{"compound": "Ba5Gd8Zn4O21", "space_group": "I4/m", "method": "r²SCAN and HSE06", "high-frequency relative permittivity": 4.06, "ionic contribution to the dielectric constant": 16.4, "optical refractive index": 2.01, "birefringence": 0.006, "sub-bandgap reflectance": 0.113, "clamped-ion polarisability [Å³ per formula unit]": 67.1}